First-principles data

Task: estimate the hybrid DFT (HSE06) result for BeHgGeTe4 (I-4).
Answer: unit cell volume 425.6 Å³ and number of formula units Z 2